Computed values

According to GGA-PBEsol, Al2PoTe2 (Imm2) has a minimum optical phonon frequency ω_min at the Γ point (imaginary modes negative) of 23.20 cm-1.
At the GGA-PBEsol level, Co1 Cu8 Ni2 Ru1 (I4/mmm) shows a minimum optical phonon frequency ω_min at the Γ point (imaginary modes negative) of 91.34 cm-1.
According to PET-MAD-S 1.6 (machine-learned potential), Al3 Ru2 (I4/mmm) (-3% equibiaxial strain in (110)) has a minimum optical phonon frequency ω_min at the Γ point (imaginary modes negative) of 146.2 cm-1.
According to r²SCAN, ordered Cd0.6Zn0.4Te (R3m) (ε_[11-20] = +3%, uniaxial) has a minimum optical phonon frequency ω_min at the Γ point (imaginary modes negative) of 22.22 cm-1.
According to BLYP, infinite-layer SrCuO2 (P4/mmm) has a minimum optical phonon frequency ω_min at the Γ point (imaginary modes negative) of 122.7 cm-1.
At the MACE-MPA-0 (machine-learned potential) level, VSb2 (I4/mcm) shows a minimum optical phonon frequency ω_min at the Γ point (imaginary modes negative) of 100.0 cm-1.
At the GGA-PBEsol level, Cd1 K1 O2 Rb1 (I4mm) shows a minimum optical phonon frequency ω_min at the Γ point (imaginary modes negative) of 64.95 cm-1, an orientationally averaged electronic relative permittivity εr,∞ of 3.271, a mean phonon thermal conductivity κph at a temperature of 300 K of 1.481 W/mK, a κL (⊥ c, 300 K) of 1.319 W/mK, a κL along the c axis at 300 K of 1.804 W/mK and an orientation-averaged phonon thermal conductivity at 300 K for isotopically pure material of 1.486 W/mK.
According to rVV10, Br6 Pd1 Se2 (P-1) (under an applied pressure of 3 GPa) has a minimum optical phonon frequency ω_min at the Γ point (imaginary modes negative) of 46.29 cm-1.